Calculated properties

According to r²SCAN, Zr3NiB3 in Cmcm has a total magnetic moment of 0.00 μB/formula unit.
At the r2SCAN+rVV10 level, InBH4 in F-43m shows a total spin moment of 0.00 μB/formula unit.
At the r²SCAN level, CaCu2CdZn2 in Cmmm shows a M_tot of 0.00 μB per formula unit.
According to GGA-PBE, NaUN2 in R-3m has a total spin moment per formula unit of 1.0 μB.
According to GGA-PBEsol, MoCo6Ti5 in Cmmm (remark: another spin order may be lower) has a total spin moment of 6.46 μB per formula unit.
At the r2SCAN+U level, Sr6Ni5O15 in R32 shows a magnetic moment of 2.00 μB/formula unit.
According to DFT-LDA, manganous sulfide (MnS) in I-4m2 has a total magnetic moment of 0.00 μB/formula unit.
According to revPBE, Ba2GdNbO6 in I4/m has a net magnetic moment of 7.0 μB/formula unit.
According to r²SCAN, BaPtGa in P-6m2 has a net moment of 0.00 μB/formula unit.
At the r²SCAN level, tetragonal strontium molybdate(VI) shows a total spin moment of 0.00 μB/formula unit.
At the r²SCAN level, half-Heusler MgCuSb shows a magnetic moment per formula unit of 0.00 μB.
According to r²SCAN, orthorhombic magnesium silicon nitride in Pna21 has a magnetic moment per formula unit of 0.00 μB.
According to OFR2, Cs2RhF6 in P-3m1 (remark: another spin order may be lower) has a net magnetic moment of 1.00 μB per formula unit.
At the r²SCAN level, PdNi3 in I4/mmm shows a magnetic moment of 2.68 μB/formula unit.
According to r²SCAN, RbRuF6 in R-3m has a total magnetic moment of 0.00 μB per formula unit.
At the HSE level, Ti3NbMoGe3 in P4mm (remark: another spin order may be lower) shows a M_tot of 1.82 μB per formula unit.